Compound, Symmetry, Case, Method, Remark, Seebeck coefficient at 900 K (doping 1e+18 per cm³) [μV/K], Seebeck coefficient at 900 K (doping 1e+19 per cm³) [μV/K], Seebeck coefficient at 900 K (doping 1e+20 per cm³) [μV/K], Seebeck coefficient at 900 K (doping 1e+21 per cm³) [μV/K]
ordered AgIn0.5Al0.5O2, "P-3m1, trigonal", hole carriers, r2SCAN+SOC, "The undoped crystal's own electrons and holes change the coefficient by 10 μV/K or more up to 10¹⁸ per cm³ at 900 K, and the second set's often at heavier doping and lower temperature too. Those values hang on the gap, and on giving electrons and holes the same relaxation time. r2SCAN usually makes a gap too narrow. HSE06 gives these bands a gap of 2.03 eV", 581, 655, 460, 260